First-principles data

crystal; symmetry; theory; real part of the dielectric function at 633 nm; imaginary part of the dielectric constant at a wavelength of 633 nm
tetragonal RuPt4; No. 87; r2SCAN; -29; 28
orthorhombic Ti3Ta2MoB4; No. 38; r2SCAN; 6.7; 25
orthorhombic TiCuGa; No. 63; r2SCAN; 5.5; 26
rhombohedral Mg3Pd2; No. 148; r2SCAN; -14; 10
tetragonal TlTe; No. 140; r²SCAN+rVV10; 6.9; 21
AgAl7; Fmmm; r2SCAN; -37; 33
cubic Pt2ZrGa; No. 225; r2SCAN; -0.78; 9.0
orthorhombic Sr3AuZn; No. 59; r2SCAN; -7.9; 5.6
SrMgPdSi2; I-4m2; r2SCAN; 3.9; 12
hexagonal Ba4SrGa5Sn; No. 187; r2SCAN; 5.4; 22
monoclinic Sr2Ca2Ni3C5; No. 12; r2SCAN; 4.2; 7.9
orthorhombic Sc2InO; No. 63; r2SCAN; 2.2; 17